Simulation summary

Y2Pt3AgGe4 in P-4m2 by r2SCAN → Y-4d N(EF) per eV per Y atom 0.61, Pt-5d N(EF) per eV per Pt atom 0.30, Ag-4d N(EF) per eV per Ag atom 0.093, Ge-4s N(EF) per eV per Ge atom 0.097, Ge-4p N(EF) per eV per Ge atom 0.33
LaYCu2GeSi in P3m1 by r2SCAN → La-5d N(EF) per eV per La atom 0.74, La-4f N(EF) per eV per La atom 0.030, Y-4d N(EF) per eV per Y atom 0.27, Cu-3d N(EF) per eV per Cu atom 0.069, Ge-4s N(EF) per eV per Ge atom 0.003, Ge-4p N(EF) per eV per Ge atom 0.14
Mg2Rh3Ge in P-3m1 by r2SCAN → Rh-4d N(EF) per eV per Rh atom 0.32, Ge-4s N(EF) per eV per Ge atom 0.033, Ge-4p N(EF) per eV per Ge atom 0.12
hollandite KIr4O8 in C2/m by r2SCAN → Ir-5d N(EF) per eV per Ir atom 0.56, O-2p N(EF) per eV per O atom 0.17
Ti6NiZn5 in Immm by r2SCAN → Ti-3d N(EF) per eV per Ti atom 0.85, Ni-3d N(EF) per eV per Ni atom 0.31, Zn-3d N(EF) per eV per Zn atom 0.012
Au8Ga in I4/mmm by r2SCAN → Au-5d N(EF) per eV per Au atom 0.099, Ga-4s N(EF) per eV per Ga atom 0.14, Ga-4p N(EF) per eV per Ga atom 0.50
Tl3Ag2PaSe6 in C2/m by r2SCAN+rVV10 → Tl-6s N(EF) per eV per Tl atom 0.15, Tl-6p N(EF) per eV per Tl atom 0.11, Ag-4d N(EF) per eV per Ag atom 0.34, Pa-6d N(EF) per eV per Pa atom 0.16, Pa-5f N(EF) per eV per Pa atom 0.48, Se-4p N(EF) per eV per Se atom 0.53
hcp Sc in P63/mmc by r2SCAN → Sc-3d N(EF) per eV per Sc atom 0.75
GaNb2Te4 in P21/c by r2SCAN+rVV10 → Ga-4s N(EF) per eV per Ga atom 0.069, Ga-4p N(EF) per eV per Ga atom 0.10, Nb-4d N(EF) per eV per Nb atom 0.91, Te-5s N(EF) per eV per Te atom 0.011, Te-5p N(EF) per eV per Te atom 0.19
Y3Ni2Sn4 in C2/m by r2SCAN → Y-4d N(EF) per eV per Y atom 0.62, Ni-3d N(EF) per eV per Ni atom 0.71, Sn-5s N(EF) per eV per Sn atom 0.018, Sn-5p N(EF) per eV per Sn atom 0.26
Zr6Ti12O in R-3m by r2SCAN → Zr-4d N(EF) per eV per Zr atom 0.72, Ti-3d N(EF) per eV per Ti atom 0.89, O-2p N(EF) per eV per O atom 0.017
La4BiSb2Te in P2/m by r2SCAN+rVV10 → Te-5s N(EF) per eV per Te atom 0.002, Te-5p N(EF) per eV per Te atom 0.046
YZrRh2 in P4/mmm by r2SCAN → Y-4d N(EF) per eV per Y atom 0.35, Zr-4d N(EF) per eV per Zr atom 0.92, Rh-4d N(EF) per eV per Rh atom 0.60
La2Ag3Al4Sn in P-4m2 by r2SCAN → La-5d N(EF) per eV per La atom 0.76, La-4f N(EF) per eV per La atom 0.074, Ag-4d N(EF) per eV per Ag atom 0.060, Al-3p N(EF) per eV per Al atom 0.30, Sn-5s N(EF) per eV per Sn atom 0.026, Sn-5p N(EF) per eV per Sn atom 0.19
NaPdPb in Fmmm by r2SCAN → Pd-4d N(EF) per eV per Pd atom 0.30, Pb-6s N(EF) per eV per Pb atom 0.054, Pb-6p N(EF) per eV per Pb atom 0.68
La6RhAg5 in Cmmm by r2SCAN → La-5d N(EF) per eV per La atom 1.13, La-4f N(EF) per eV per La atom 0.13, Rh-4d N(EF) per eV per Rh atom 0.34, Ag-4d N(EF) per eV per Ag atom 0.075